Simulation summary

compound; space group; functional; remark; lowest plasmon energy (best-conducting or mean polarization) [eV]
Sc6Te2Se; C2/m; r2SCAN, for the best-conducting or the mean polarisation; above a zero of ε1 at 0.47 eV that is too damped to count; 16.19
Sc5HfTi2N8; P2/m; r2SCAN, for the best-conducting or the mean polarisation; -; 2.00